{"compound": "hexagonal Ru₂Si", "space_group": "P6₃/mmc", "method": "r2SCAN", "volume of the unit cell (Z = 2) [Å³]": 79.02, "volume per atom [Å³]": 13.17}